Calculated properties

Q: What does r²SCAN+U+rVV10 give for monoclinic MnPtCl6 [C2]?
A: The ∂Eg/∂p is -150 meV/GPa, the calculated band gap volume deformation potential is 2.68 eV, the calculated hydrostatic deformation potential of the lowest direct gap (dE/d ln V) is 1.47 eV, the fractional change in magnetic moment per fractional change in volume is 0.00 and the B is 17.8 GPa.

Q: What does r2SCAN meta-GGA give for Na3AlP2 [Ibam]?
A: The ∂Eg/∂p is 34.5 meV/GPa, the calculated band gap volume deformation potential is -0.98 eV, the calculated hydrostatic deformation potential of the lowest direct gap (dE/d ln V) is -4.48 eV and the B is 28.4 GPa.

Q: What does r2SCAN meta-GGA give for Ag2SiO3 [P212121]?
A: The ∂Eg/∂p is 1.2 meV/GPa, the calculated band gap volume deformation potential is -0.12 eV, the calculated hydrostatic deformation potential of the lowest direct gap (dE/d ln V) is -0.15 eV and the B is 96.8 GPa.

Q: What does r²SCAN+U give for monoclinic Ge2MoO6 [C2/c]?
A: The ∂Eg/∂p is 31.3 meV/GPa, the calculated band gap volume deformation potential is -2.53 eV, the fractional change in magnetic moment per fractional change in volume is 0.09 and the B is 80.8 GPa.

Q: What does r²SCAN+rVV10 give for Ba2Mn2Sb2O [P63/mmc]?
A: The ∂Eg/∂p is -17.7 meV/GPa, the calculated band gap volume deformation potential is 0.86 eV, the calculated hydrostatic deformation potential of the lowest direct gap (dE/d ln V) is -0.43 eV, the fractional change in magnetic moment per fractional change in volume is 0.15 and the B is 48.9 GPa.

Task: estimate the r²SCAN+rVV10 result for MnC6H2O4N2·2H2O [P-1].
Answer: ∂Eg/∂p -101 meV/GPa, calculated band gap volume deformation potential 1.87 eV, calculated hydrostatic deformation potential of the lowest direct gap (dE/d ln V) 1.72 eV, fractional change in magnetic moment per fractional change in volume 0.01 and B 18.6 GPa

Task: estimate the r²SCAN+rVV10 result for monoclinic BaYAgTe3 [P21/m].
Answer: ∂Eg/∂p -61.2 meV/GPa, calculated band gap volume deformation potential 2.22 eV, calculated hydrostatic deformation potential of the lowest direct gap (dE/d ln V) 1.52 eV and B 36.3 GPa

Q: What does r2SCAN meta-GGA give for orthorhombic LaB2O4F [Pbca]?
A: The ∂Eg/∂p is 58.0 meV/GPa, the calculated band gap volume deformation potential is -4.76 eV and the B is 82.0 GPa.

Task: estimate the r2SCAN meta-GGA result for monoclinic Na3B3O4(OH)4 [Cc].
Answer: ∂Eg/∂p 123 meV/GPa, calculated band gap volume deformation potential -5.65 eV, calculated hydrostatic deformation potential of the lowest direct gap (dE/d ln V) -5.18 eV and B 45.7 GPa

Task: estimate the r²SCAN+rVV10 result for tetragonal CuInGa4Te8 [P-42m].
Answer: ∂Eg/∂p 17.6 meV/GPa, calculated band gap volume deformation potential -0.66 eV and B 37.5 GPa

Q: What does r2SCAN meta-GGA give for tetragonal Ba2WMoO8 [I-4]?
A: The ∂Eg/∂p is -10.0 meV/GPa, the calculated band gap volume deformation potential is 0.63 eV, the calculated hydrostatic deformation potential of the lowest direct gap (dE/d ln V) is -0.04 eV and the B is 63.1 GPa.

Task: estimate the r²SCAN+rVV10 result for cubic cesium tin iodide.
Answer: ∂Eg/∂p -264 meV/GPa, calculated band gap volume deformation potential 5.08 eV, calculated hydrostatic deformation potential of the lowest direct gap (dE/d ln V) 5.08 eV and B 19.3 GPa